1. TaNpO6 in #12: DFT (r2SCAN) atomic volume 15 Å^3/atom
2. Fe5B3 in #140: DFT (r2SCAN) magnetic moment 1.4 Bohr magnetons per atom
3. Cu(C2SO4F3)2·4H2O in #2: r2SCAN+U+rVV10 magnetic polarization J 0.034 T
4. cassiterite (SnO2), interstitial Sn: r2SCAN with HSE06 band edges (remark: further charges may be stable) no. of unpaired e⁻ (charge +4) 0.00, no. of unpaired e⁻ (charge +3) 1, no. of unpaired e⁻ (charge +2) 0.00
5. AgAuF5 in P-1, (010) surface, ending in half a plane of Au over F: DFT (r2SCAN) sphere-integrated magnetic moment of the topmost silver atoms 0.40 μB
6. MnAsS in Pmn21: DFT (r2SCAN) magnetic moment 0.0 Bohr magnetons per atom
7. C12H18Br2N2O2 in #2: r2SCAN+rVV10 atomic volume 10 Å^3/atom
8. Sn2K2S5 in #15, electron transport: r2SCAN + spin-orbit coupling thermopower at 900 K for a doping level of 1e+18 cm⁻³ -670 μV/K, thermopower at 900 K for a doping level of 1e+19 cm⁻³ -472 μV/K, thermopower at 900 K for a doping level of 1e+20 cm⁻³ -277 μV/K, thermopower at 900 K for a doping level of 1e+21 cm⁻³ -102 μV/K
9. Al6N2P3As in #156, (0001)-plane biaxial strain: +2%: PET-OMat-S (machine-learned potential) strain energy 7.407 meV/atom, mean biaxial stress (tension positive) 3.320 GPa
10. La3Ag4Zn4 in Immm: DFT (r2SCAN) density of states at the Fermi level 0.79 per eV per atom
11. C10H19NO6 in #1: r2SCAN+rVV10 shortest H–O bond length 0.98 Å, shortest C–H bond length 1.09 Å, shortest C–O bond length 1.40 Å, shortest C–N bond length 1.46 Å
12. TiCrLaO6 in #163: r2SCAN+U shortest Cr–O bond length 1.86 Å, shortest Ti–O bond length 1.95 Å, shortest La–O bond length 2.44 Å